Computed values

| Compound | Symmetry | System | Method | Mean outward NN displacement Δr around the defect [Å] | Maximum displacement of a host atom from its unrelaxed position [Å] |
|---|---|---|---|---|---|
| Sc7NiBr12 | R-3 | neutral Sc vacancy (next to 5 Br and 1 Ni), 40-atom cell | r2SCAN | 0.040 | 0.197 |
| V4Co5Sb5 | I-4 | neutral cobalt-site vacancy (7-fold site), periodic cell with 28 atoms | r2SCAN | -0.051 | 0.206 |
| SrNiSi | P4/nmm | neutral Ni vacancy, 24-atom cell | r2SCAN | -0.309 | 0.347 |